Computed values

| crystal | symmetry | method | result |
|---|---|---|---|
| tetragonal RuIr5 | P4/mmm | DFT-PBEsol | unit cell volume (6 atoms) 83.57 Å³ |
| monoclinic LiY2CrO6 | P21/c | r2SCAN+U | conventional cell volume (20 atoms) 213.6 Å³ |
| monoclinic In2TeSe2 | Cc | DFT-r2SCAN | unit cell volume 644.0 Å³; number of formula units Z 4 |
| rhombohedral Ti3MoCo4 | R-3m | PET-OMat-S (machine-learned potential) | conventional cell volume (hexagonal axes) 320.7 Å³; number of formula units Z 3 |
| NbCrMo4 | Cmmm | SevenNet-0 (machine-learned potential) | volume of the unit cell (12 atoms) 189.0 Å³; volume per atom 15.75 Å³ |
| trigonal Pt2Cu3 | P-3m1 | SevenNet-0 (machine-learned potential) | unit-cell volume 77.60 Å³; number of atoms in the cell 5 |
| monoclinic NaLaTi2O6 | C2/m | DFT-r2SCAN | conventional cell volume 318.5 Å³; number of atoms in the cell 20 |
| MnHgSe2 | R-3m | DFT-PBEsol | conventional cell volume (hexagonal axes, 12 atoms) 257.9 Å³; volume per atom 21.49 Å³ |
| Cu3TaTe2S2 | Cmm2 | r2SCAN+rVV10 | unit-cell volume 366.6 Å³; number of atoms in the cell 16; volume per atom 22.91 Å³ |
| rhombohedral CrSiTe3 | R-3 | r2SCAN+rVV10 | unit cell volume (hexagonal axes, Z = 6) 838.0 Å³ |
| Ti4Ge3C | P-43m | PET-MAD-S 1.6 (machine-learned potential) | unit cell volume 167.8 Å³; number of atoms in the cell 8 |
| monoclinic Co2Pt2Ni7 | C2/m | EAM (force field) | unit cell volume (22 atoms) 251.1 Å³ |
| monoclinic Rb2CaThSe4 | P2/m | DFT-r2SCAN | unit-cell volume (8 atoms) 261.0 Å³; volume per atom 32.63 Å³ |
| tetragonal SrAgMgF6 | P42nm | DFT-r2SCAN | unit cell volume (Z = 2) 264.4 Å³ |
| rock-salt PbS | - | PBE+SOC | unit cell volume (Z = 4) 214.7 Å³; volume per atom 26.83 Å³ |
| WOSBr | C2 | r2SCAN+rVV10 | volume of the conventional unit cell 325.1 Å³; number of formula units Z 4; volume per atom 20.32 Å³ |
| tetragonal YRuIrSi2 | I-4m2 | AM05 | volume of the conventional unit cell (10 atoms) 161.4 Å³ |
| orthorhombic Cd2HgZnSeS3 | Pmm2 | DFT-HSE06 | unit-cell volume 199.6 Å³; number of formula units Z 1 |
| tetragonal Ga4AlN4As | I-4m2 | DFT-r2SCAN | volume of the unit cell (Z = 2) 259.9 Å³; volume per atom 13.00 Å³ |
| orthorhombic ordered Mg0.5Zn0.5O | Pmn21 | rigid-ion Morse (force field) | volume of the unit cell 189.5 Å³; number of atoms in the cell 16 |
| monoclinic CoPd | C2/m | MEAM (force field) | unit cell volume (Z = 4) 103.5 Å³ |
| hexagonal Cr2GaC | P63/mmc | rVV10 | conventional cell volume 91.20 Å³; number of formula units Z 2 |
| monoclinic SiBN2 | P21/c | DFT-r2SCAN | unit-cell volume (16 atoms) 175.5 Å³ |
| TaW6Al | R-3m | DFT-r2SCAN | conventional cell volume (hexagonal axes, Z = 3) 383.4 Å³; volume per atom 15.98 Å³ |
| monoclinic Na3Bi2O6 | P2/c | DFT-r2SCAN | unit-cell volume 640.6 Å³; number of formula units Z 4 |
| hexagonal RbPaS3 | P63/mmc | r2SCAN+rVV10 | conventional cell volume 616.4 Å³; number of formula units Z 4; volume per atom 30.82 Å³ |
| rhombohedral LaInS2 | R-3m | DFT (LDA) | unit cell volume (hexagonal axes, 12 atoms) 321.0 Å³ |
| cubic CeSn3 | Pm-3m | MACE-MPA-0 (machine-learned potential) | volume of the unit cell 104.4 Å³; number of atoms in the cell 4 |
| monoclinic BaCdPuO5 | C2/c | r2SCAN+U | conventional cell volume 565.8 Å³; number of formula units Z 4 |
| trigonal MoAlGe | P3212 | DFT-PBEsol | unit cell volume 133.1 Å³; number of atoms in the cell 9 |
| rhombohedral ordered Cd0.25Zn0.75O | R-3m | DFT-HSE06 | volume of the conventional unit cell (hexagonal axes, 24 atoms) 252.8 Å³ |
| rhombohedral LaFe2Al | R-3m | PET-OMat-S (machine-learned potential) | unit cell volume (hexagonal axes, Z = 3) 233.8 Å³ |